With HSE06+D3(BJ), we obtain for SnS2 [R-3m] (+4.5% uniaxial strain along [1-100], other dimensions held) a lowest zone-centre optic mode frequency (negative when imaginary) of 25.03 cm⁻¹.

Calculations on BaCu(SO4)2 [P-1] with r²SCAN yield a calculated Eg of 1.31 eV.

With r²SCAN, we obtain for an interstitial Se atom in TaNb4C4 (tantalum niobium carbide) [I4/m] (remark: with one C atom pushed out of its site) an excess volume of the cell with one added Se atom over the pristine cell of 18.5 Å^3.

Calculations on intermetallic NbVRhPt [Pmmm] with r²SCAN (remark: metallic, and in good metals electrons carry most of the heat) yield a K/μ of 2.00, a vl of 5.54 km/s, a shear wave velocity of 3.04 km/s, a vm of 3.39 km/s, a Debye characteristic temperature of 409 K and a minimum lattice thermal conductivity of 1.1 W/(m K).

Calculations on NaLi2PuBr6 (sodium lithium plutonium bromide) [R3] with r2SCAN+rVV10 yield a Pu spin moment magnitude (with SOC) of 4.63 μB and a total spin moment M_spin with spin–orbit coupling (SOC) of 4.86 μB per formula unit.

Calculations on Fr2KCrF6 (francium potassium chromium fluoride) [Fm-3m] with r2SCAN+U yield an EFG tensor eigenvalue Vzz for Fr of 0.00 ×10²¹ V/m², an EFG tensor eigenvalue Vzz for K of 0.00 ×10²¹ V/m², an EFG tensor eigenvalue Vzz for Cr of 0.00 ×10²¹ V/m², an EFG tensor eigenvalue Vzz for F of 7.71 ×10²¹ V/m² and a quadrupole asymmetry parameter for fluorine of 0.00.

With PET-OMat-S (machine-learned potential), we obtain for RbKSSe [P3m1] a V/N of 36.1 Å³ per atom.

Calculations on Cs2AgPmCl6 (cesium silver promethium chloride) [Fm-3m] with HSE (remark: 4f levels left out) yield a calculated smallest direct gap of 5.38 eV.

With r²SCAN, we obtain for Ir5Al6 [Immm] a per-atom electron population of the occupied Ir(5d) states of 8.2, a centre of gravity of the occupied Ir 5d states with respect to the Fermi energy of -3.56 eV, a per-atom electron population of the occupied Al(3p) states of 2.1 and a centre of gravity of the occupied Al 3p states with respect to the Fermi energy of -4.80 eV.

Calculations on Pm-3m TmIn3(110) on Pnma LaCrO3(100) with r2SCAN+rVV10 with HSE06 band edges (remark: this method failed a lab check: a barrier's change between two metals on one substrate; 4f levels left out) yield an electron barrier height of 1.51 eV and a hole barrier height of 2.90 eV.

Calculations on intermetallic Ni2Pd [I4/mmm] with r²SCAN yield a nickel 3d density of states at the Fermi energy per eV per nickel atom of 1.12 and a palladium 4d density of states at the Fermi energy per eV per palladium atom of 0.45.

Calculations on ThMgAsN [P4/nmm] with r²SCAN yield a formation energy of -1.49 eV atom⁻¹.

With r²SCAN, we obtain for LaIrO3 (lanthanum iridium oxide) [Pnma] a root-mean-square displacement of La along one axis at 0 K of 0.033 Å, a root-mean-square displacement of Ir along one axis at 0 K of 0.026 Å and a root-mean-square displacement of O along one axis at 0 K of 0.056 Å.

With r²SCAN, we obtain for Sc6MoAs2 [P-62m] a net magnetization of 0.00 μB per atom.

Calculations on Rb3TeF8 [I-42m] with r²SCAN yield a density-of-states mass of conduction electrons of 4.4 m0, a Nc at 300 K of 2.3e+20 cm^-3, an energy of the next same-spin conduction band above the lowest conduction band of 4.57 eV, an effective mass of a hole (m*h) of 11 m0, a hole density-of-states effective mass of 13 m0 and an effective density of states in the valence band at 300 K of 1.2e+21 cm^-3.

With GGA-PBEsol, we obtain for a substitutional Br impurity at the S site (site 2 of 3) in Cu3SbS4 [Pmn21] (1 in 16) a N(E) within ~0.4 eV of EF of 0.378 states/eV per atom.